Formula & Symmetry & Theory & Distance to the convex hull [meV per atom] & Atomization energy per atom [eV atom⁻¹] & DOS at the Fermi level [per eV per atom] & Bare Sommerfeld coefficient [mJ/(mol K²)] & Density [g/cc] & Formation energy E$_{f}$ calculated with spin–orbit coupling (SOC) [eV atom⁻¹] \\
\hline
Ba$_{2}$Pt & P$\bar{3}$m1 & r2SCAN+rVV10 & 0.0 & 4.19 & 0.44 & 3.12 & 5.83 & -0.617 \\